Calculated properties

We ran DFT (r2SCAN) on orthorhombic FePrSi2 (Cmcm) and found that its unit cell volume (16 atoms) is 289.0 Å³.
When tetragonal La2PdZn (P4/mmm) is calculated with BLYP, the unit cell volume is 108.6 Å³ and the number of formula units Z is 1.
When Mg2La12InPb (P1) is calculated with DFT (PBE), the unit cell volume is 542.7 Å³ and the number of formula units Z is 1.
We ran DFT (PBE) on monoclinic Cd4HgS6Zn (Cm) and found that its unit cell volume is 604.0 Å³ and its number of formula units Z is 2.
When Nb9Fe2Ru (C2/m) is calculated with hybrid DFT (HSE06), the unit cell volume is 385.7 Å³ and the number of atoms in the cell is 24.
When monoclinic Al2In3P5 (Cm) is calculated with hybrid DFT (HSE06), the unit cell volume is 468.6 Å³ and the number of formula units Z is 2.
We ran PBE0 on hexagonal K3O7ScSi2 (P6_3/mmc) and found that its unit cell volume is 374.7 Å³ and its number of formula units Z is 2.
When B2 InSb is calculated with MACE-MPA-0 (machine-learned potential), the unit cell volume (2 atoms) is 54.61 Å³.
When AgGa5Se4S4 (P-42m) is calculated with DFT (r2SCAN), the unit cell volume (14 atoms) is 329.0 Å³.
We ran r²SCANh on NiTi11O24 (Immm) and found that its unit cell volume is 731.5 Å³, its number of formula units Z is 2 and its volume per atom is 10.16 Å³.
We ran r²SCAN+rVV10 on monoclinic Ni2Te3Zr (P2_1/m) and found that its unit cell volume is 287.4 Å³ and its number of atoms in the cell is 12.
We ran SOGGA11 on monoclinic As2BaCu2O2Sr3 (Pm) and found that its unit cell volume is 235.7 Å³ and its number of formula units Z is 1.
We ran PET-OMAD-S (machine-learned potential) on orthorhombic AuBa2Se (Cmcm) and found that its unit cell volume (16 atoms) is 548.6 Å³ and its volume per atom is 34.29 Å³.
When rhombohedral AlInO3 (R3m) is calculated with MACE-MPA-0 (machine-learned potential), the unit cell volume (hexagonal axes) is 168.4 Å³ and the number of formula units Z is 3.
We ran DFT (r2SCAN) on hexagonal CNReW (P6_3/mmc) and found that its unit cell volume is 167.8 Å³ and its number of formula units Z is 4.
We ran DFT (r2SCAN) on tetragonal Au2MoNb2Re (P4mm) and found that its unit cell volume is 100.8 Å³ and its number of formula units Z is 1.